Simulation summary

## Pd3Te (Fm-3m)
r2SCAN results
density of states at the Fermi energy: 0.42 per eV per atom

## Cs2Cu2MgBr6 (C2/m)
r2SCAN+rVV10 results
m<sub>e</sub>*[010]: 0.26 m_e
m<sub>e</sub>* along a: 0.26 m_e
conduction-band effective mass normal to the (001) plane: 0.37 m_e

## intermetallic ScHfAg<sub>4</sub> (P4/mmm)
r2SCAN results
3d-projected local density of states at the Fermi level per eV per scandium atom: 0.39
5d-projected local density of states at the Fermi level per eV per hafnium atom: 0.65
4d-projected local density of states at the Fermi level per eV per silver atom: 0.025

## CsCuNpTe<sub>3</sub> (cesium copper neptunium telluride) (Cmcm)
r2SCAN+rVV10 shifted to the HSE06 gap results
calculated onset energy in excess of the band gap E<sub>g</sub>: 0.24 eV
direct absorption edge (α = 10 μm⁻¹): 1.79 eV
589 nm absorption coefficient due to k-conserving transitions: 22 per μm
ideal solar cell efficiency for a 0.5 μm thick absorber with direct absorption only: 25.7 %

## YBiO<sub>4</sub> (yttrium bismuth oxide) (C2/c)
PBEsol results
enthalpy of formation: -2.09 eV/atom

## CaSO<sub>4</sub>·2H<sub>2</sub>O gypsum
r2SCAN+rVV10 results
convex hull distance ΔE<sub>hull</sub>: 19 meV per atom
E<sub>coh</sub>: 4.38 eV/atom
mass density: 2.39 g/cc
measured: density = 2.32 g/cm³ (gypsum, 293 K)

## Sc<sub>2</sub>MgSi<sub>2</sub> (scandium magnesium silicide) (P4/mbm)
r2SCAN results
remark: metallic, and in good metals electrons carry most of the heat
electron thermal conductivity k<sub>e</sub> at 300 K (WF law): 25 W/(m·K)
B/G: 1.27
speed of sound (longitudinal): 7.82 km/s
shear wave velocity: 4.84 km/s
mean sound speed: 5.34 km/s
Debye temperature θ<sub>D</sub>: 600 K
glass limit of κ<sub>lat</sub>: 1.4 W/(m·K)

## intermetallic In<sub>5</sub>Ga<sub>5</sub>Sn (P-6m2)
r2SCAN results
ω<sub>p</sub>: 6.68 eV
Fermi velocity v<sub>F</sub> (rms): 9.55 ×10⁵ m/s
ρλ: 11.4 ×10⁻¹⁶ Ω m²
ω<sub>p</sub>,min: 6.47 eV
maximum Drude plasma frequency: 6.78 eV
best-axis ρλ: 11.3 ×10⁻¹⁶ Ω m²

## matlockite-type SrClF (P4/nmm)
r2SCANh results
enthalpy of formation: -3.63 eV/atom

## LaO<sub>4</sub>Sb (P2<sub>1</sub>/c), fluorine at the oxygen position, on the 4e position, fractional coordinates 0.09, 0.12, 0.33
HSE06 results
charge-state transition level (1+/1-) referenced to the VBM: 3.65 eV
charge-state transition level (1+/1-) under the CBM: 1.31 eV

## SrCO3 (R3m)
SevenNet-0 (machine-learned potential) results
enthalpy of formation: -2.31 eV/atom
measured: SrCO3 (Pnma): formation enthalpy = -279.2 kcal/mol (crystalline)

## Ba2AuIn7 (P-4m2)
r2SCAN results
real relative permittivity (n² − k²) at 633 nm: -4.4
imaginary permittivity ε″ at 633 nm: 22

## Ag<sub>2</sub>GaAlTe<sub>4</sub> (silver gallium aluminum telluride) (I-42m)
HSE06 results
calculated direct band gap: 0.91 eV

## intermetallic KAgCd (Imma)
r2SCAN with the coupling to phonons results
linear specific heat coefficient at the r2SCAN level: 2.32 mJ/(mol K²)

## intermetallic V<sub>3</sub>WMo<sub>3</sub> (P2<sub>1</sub>/m)
r2SCAN results
single-crystal elastic constant C11: 353 GPa
single-crystal elastic constant C12: 220 GPa
single-crystal elastic constant C13: 166 GPa
single-crystal elastic constant C22: 358 GPa
single-crystal elastic constant C23: 164 GPa
single-crystal elastic constant C33: 415 GPa

## fcc Pt (100) deposited on chalcopyrite ZnSnSb<sub>2</sub> (100)
r2SCAN+rVV10 results
remark: this method failed a lab check: work of separation
interfacial work of separation: 3.17 J/m²

## BaMg<sub>2</sub>Sb<sub>2</sub> (barium magnesium antimonide) (P-3m1), erbium at the barium position
r2SCAN+rVV10 with HSE06 band edges results
remark: 4f levels left out
charge-state transition level (1+/0) referenced to the VBM: 1.34 eV
charge-state transition level (1+/0) under the CBM: 0.02 eV

## intermetallic PdCu<sub>5</sub> (Cmmm)
r2SCAN results
remark: without LO-TO splitting
highest-frequency Γ mode without LO–TO splitting: 247 cm⁻¹

## ZnInAl (Pm)
r2SCAN results
maximum ρλ over the transport axes: 15.7 ×10⁻¹⁶ Ω m²

## intermetallic TiMoCu<sub>6</sub> (P4/mmm)
PET-OMat-S (machine-learned potential) results
wavenumber of the lowest-lying optical phonon at the Brillouin zone centre (negative if imaginary): -75.21 cm⁻¹

## Mg<sub>3</sub>Ni<sub>2</sub>Si (magnesium nickel silicide) (Fd-3m)
r2SCAN results
enthalpy of formation: -0.36 eV/atom

## LiNdTi<sub>2</sub>O<sub>6</sub> (lithium neodymium titanium oxide) (Pmc2<sub>1</sub>)
r2SCAN results
single-crystal elastic constant C44: 48.2 GPa
single-crystal elastic constant C55: 88.4 GPa
single-crystal elastic constant C66: 88.9 GPa

## BF<sub>4</sub>OSb (P2<sub>1</sub>)
HSE06 results
calculated VBM–CBM gap: 5.71 eV

## Cs<sub>2</sub>TlMg<sub>2</sub>Br<sub>7</sub> (cesium thallium magnesium bromide) (I4/mmm)
r2SCAN+rVV10 results
calculated direct band gap: 4.55 eV
calculated band-gap energy (incl. SOC): 4.02 eV